formula, symmetry, functional, result
CrNi14As, P4/mmm, r²SCAN+SOC, magneto-crystalline anisotropy energy E_MCA 0.011 meV per magnetic atom; anisotropy field Ba 1.0 T; magnetic hardness parameter κ 1.26; theoretical (BH)_max 20 kJ/m³; spin part of the magnetisation 0.32 T
MgMn3F8, Pm-3m, r²SCAN+SOC, magneto-crystalline anisotropy energy E_MCA 0.0046 meV per magnetic atom